crystal; symmetry; functional; states at the Fermi level [per eV per atom]
As4HfNiPd3Ti2; Pm; DFT-r2SCAN; 0.14
FeNb2Si2; C2/m; DFT-r2SCAN; 0.50
CaIrSn3; I4mm; DFT-r2SCAN; 0.34
CuNb2Pd; P4/mmm; DFT-r2SCAN; 0.65
Sc3Ru2PdGa3; P-62m; DFT-r2SCAN; 0.64
AgCu2Ga; Pmmn; DFT-r2SCAN; 0.30
Bi3Ca2Sr3; P6_3/mcm; r2SCAN+rVV10; 0.029
Sc3Se; Cmcm; DFT-r2SCAN; 0.68
Au8GaGe2; P2/m; DFT-r2SCAN; 0.32
Al2ErNi; Cmcm; DFT-r2SCAN; 0.39
MgYZn11; C2/m; DFT-r2SCAN; 0.19
AlCu; Cm; DFT-r2SCAN; 0.23
CoCr2Ni6; Fmmm; DFT-r2SCAN; 1.02
Ag4La2Zn3; Fmmm; DFT-r2SCAN; 0.51
Ga2LaMg; Pnma; DFT-r2SCAN; 0.42
CoMn3Sc2; C2/m; DFT-r2SCAN; 0.75
HfMoNb2; Immm; DFT-r2SCAN; 1.02
Co2HfY; P4/mmm; DFT-r2SCAN; 0.42
Co6FeTi5; Immm; DFT-r2SCAN; 0.49
Nb3Ru; Cmcm; DFT-r2SCAN; 0.59
Co2Er3Ge4; C2/m; DFT-r2SCAN; 0.46
PdRh3Sc4; R-3m; DFT-r2SCAN; 0.56
Al4FeIr2; R-3m; DFT-r2SCAN; 0.35
CaFe6Ga6; Immm; DFT-r2SCAN; 0.54